Simulation summary

With r²SCAN+U, we obtain for RbFeP2O7 (P2_1/c) a unit cell volume (Z = 4) of 603.7 Å³.
With GGA-PBEsol, we obtain for BaSnS2 (R-3m) a volume of the conventional unit cell (hexagonal axes) of 337.7 Å³ and a number of atoms in the cell of 12.
With r²SCAN+U, we obtain for TaVF7 (R3) a volume of the conventional unit cell (hexagonal axes) of 362.3 Å³ and a number of formula units Z of 3.
Calculations on Ba4MgSn (P4/mmm) with GGA-PBEsol yield a unit cell volume of 270.0 Å³, a number of atoms in the cell of 6 and a volume per atom of 45.00 Å³.